First-principles data

- AM-1 (Na₂TiSi₄O₁₁·2H₂O): DFT-r2SCAN vibrational free energy (50 K) 125 meV/atom, vibrational free energy (100 K) 123 meV/atom, vibrational free energy (200 K) 115 meV/atom, vibrational free energy (298 K) 101 meV/atom, vibrational free energy (600 K) 30 meV/atom, vibrational free energy (1000 K) -113 meV/atom
- LaPt₅/Ge(100) Schottky contact: DFT-r2SCAN interface energy 0.07 J/m²
- InAlSb2 in R3m: r²SCAN+rVV10 electrons per atom (filled shells, Sb 5p) 3.6, band centre from the valence band top (filled shells, Sb 5p) -2.68 eV
- ReNa₃Rb₂O₆ in C2/m, N_O defect, 8j site at (0.22, 0.37, 0.7): r²SCAN with HSE06 band edges transition level below conduction band (+3/+2) 3.47 eV, transition level above valence band (+2/+1) 1.61 eV, transition level below conduction band (+2/+1) 1.93 eV, transition level above valence band (+1/0) 1.93 eV, transition level below conduction band (+1/0) 1.61 eV
- CrPd6Te in P4/mmm: DFT-r2SCAN shear modulus 42.9 GPa, Young's modulus 118 GPa, Poisson ratio 0.37, density 10.8 g/cm³, hydrostatic bulk modulus 156 GPa, universal anisotropy index 0.63
- Bi₂Te₃ in R3m: r²SCAN+rVV10 and r²SCAN strongest infrared line 77 cm-1, strongest infrared line's intensity 1109 km/mol, total infrared intensity 1546 km/mol, highest polar longitudinal frequency 147 cm-1
- Gd₃CdO in R3̄m, -1% axial strain in the [0001] direction: DFT-r2SCAN density of states within about 0.4 eV of the Fermi level 0.647 states/eV per atom, largest spin moment on one atom 7.105 μB, energy relative to the unstrained cell 0.788 meV/atom, uniaxial stress, positive in tension -1.128 GPa
- Al₂O₃(011̄2) (R3̄c)/CuInSe₂(101) (I4̄2d) heterostructure: r²SCAN+rVV10 with HSE06 band edges valence offset (film less substrate) -3.58 eV, conduction offset (film less substrate) 3.87 eV
- Ga₂TeS in P3̄m1: r²SCAN+D3(BJ) calculated band gap 0.28 eV
- huntite-type YGa₃B₄O₁₂ in R32: DFT-r2SCAN (remark: signs depend on the cell's orientation) piezoelectric stress coefficient (e11) 0.94 C/m², piezoelectric stress coefficient (e14) -0.32 C/m²
- GaIn₂F₅ in P4/mmm: DFT-r2SCAN hole mass (in the ab plane) 1.3 m_e, hole mass (along c) 1.0 m_e
- fcc Co (331): DFT-r2SCAN surface energy 2.72 J/m2 [experiment: Co (Fm-3m): mean surface energy = 2.282 J/m² (high temperature, near melting point)]
- MgNa₂I₂Br₂ in Cmmm: r²SCAN+rVV10 calculated least direct gap with spin-orbit coupling 4.18 eV
- α-quartz-type FePO₄ in P3₁21: DFT-HSE06 calculated least direct gap 4.22 eV
- MnWO4 in P2/c: PBE0 static dielectric constant 15.6 [experiment: static permittivity = 16.5 (298 K, component eps33, 5-500 kHz)]
- Nb₃ICl₇ in P3m1: r²SCAN+rVV10 vibrational free energy (50 K) 37 meV/atom, vibrational free energy (100 K) 34 meV/atom, vibrational free energy (200 K) 18 meV/atom, vibrational free energy (298 K) -8 meV/atom, vibrational free energy (600 K) -130 meV/atom, vibrational free energy (1000 K) -351 meV/atom
- V₂Sr₂O₇ in C2/m, Ni_V defect: r²SCAN with HSE06 band edges transition level above valence band (-1/-2) 3.17 eV, transition level below conduction band (-1/-2) 1.73 eV, transition level above valence band (-2/-3) 4.38 eV, transition level below conduction band (-2/-3) 0.51 eV
- SbPO₄ in P2₁/m, hole carriers: HSE06 + spin-orbit coupling Seebeck coefficient at 900 K (doping 1e+18 per cm³) 725 μV/K, Seebeck coefficient at 900 K (doping 1e+19 per cm³) 527 μV/K, Seebeck coefficient at 900 K (doping 1e+20 per cm³) 332 μV/K, Seebeck coefficient at 900 K (doping 1e+21 per cm³) 161 μV/K
- Bi₂Y₂La in P4/mbm: r²SCAN+rVV10 magnetic moment 0.00 μB/atom
- CaP in P-62m, O on P's site, site 4h at 1/3 2/3 0.2: DD-RSH-CAM (remark: further charges may be stable) transition level above valence band (+1/-1) 0.29 eV, transition level below conduction band (+1/-1) 0.88 eV
- AgTmSi (101̄0) in P6̄2m, terminated by AgTmSi over Ag: DFT-r2SCAN work function 3.60 eV
- PtMnCa₂O₆ in C2/m: r²SCAN+U electrons per atom (filled shells, Mn 3d) 4.8, band centre from the valence band top (filled shells, Mn 3d) -4.49 eV, electrons per atom (filled shells, Pt 5d) 7.6, band centre from the valence band top (filled shells, Pt 5d) -4.07 eV, electrons per atom (filled shells, O 2p) 5.1, band centre from the valence band top (filled shells, O 2p) -3.20 eV
- RuSrSi₃ (100) in I4mm, 6.3 Å thin film: r²SCAN+SOC work function 3.67 eV
- BiBa₄AsBr₂ in P2/m: DFT-HSE06 calculated least direct gap 1.26 eV, calculated band gap with spin-orbit coupling 0.93 eV, calculated least direct gap with spin-orbit coupling 0.93 eV
- Ca₂P₂Se₆ in R3̄, calculated at 300 K: r²SCAN+rVV10 frequency below which heat is carried in 100 nm grains (50%) 45 cm-1, frequency below which heat is carried in 100 nm grains (90%) 111 cm-1
- RuNi₅Sc₆ in Cmmm: DFT-r2SCAN states at the Fermi level 0.63 per eV per atom
- MoWCu₂Sr₄O₁₂ in P4/m, calculated at 300 K: DFT-r2SCAN cubic forces at classical thermal displacements percent of harmonic 16, four phonon percent of heat carrying phonons scattering 12, tunnelling percent of conductivity 24
- Sc₅PSe₄ in I4/m: DFT (LDA) calculated band gap 0.00 eV
- Rb6HgF12 in R-3: DFT-r2SCAN formation energy -2.14 eV/atom
- Bi₂Cu₂LaBa in P3̄m1: DFT-HSE06 elastic constant C33 66.51 GPa, elastic constant C44 30.64 GPa, Poisson's ratio (Hill average) 0.251, longitudinal speed of sound in a polycrystal 3.384 km/s, transverse speed of sound in a polycrystal 1.951 km/s, elastic Debye temperature 211.0 K
- Ga₂Mn₃TiC₂ in P3m1: DFT-r2SCAN bulk modulus 160 GPa
- PdCoNb₄Ti₆ in I4/mmm: optB86b-vdW density of states within about 0.4 eV of the Fermi level 1.264 states/eV per atom